Simulation summary

formula	symmetry	method	result
TiCrAs	Pnma	r²SCAN	unscreened plasma frequency 1.35 eV; rms Fermi velocity ⟨v_F²⟩^(1/2) 2.11 ×10⁵ m/s; ρλ 59.9 ×10⁻¹⁶ Ω m²; lowest free-carrier plasma energy 1.21 eV; ħω_p (max) 1.45 eV; ρλ along the most favorable axis 54.8 ×10⁻¹⁶ Ω m²
Rb₃TbSc₂Se₆	C2/m	r2SCAN+rVV10	EFG tensor eigenvalue Vzz for Sc 0.24 ×10²¹ V/m²; ηQ(Sc) 0.26; Sc NQCC (absolute value) 1.28 MHz; highest Sc NQR frequency 0.273 MHz